DFT results

Task: estimate the r2SCAN+rVV10 result for Sr$_{2}$GaGeAs (P2$_{1}$/m).
Answer: As 4p partial density of states at the Fermi level per eV per As atom 0.008